First-principles data

epsilon-dititanium nitride | DFT-PBEsol | out-of-plane (c-axis) ρλ product: 7.452 10⁻¹⁶ Ω m²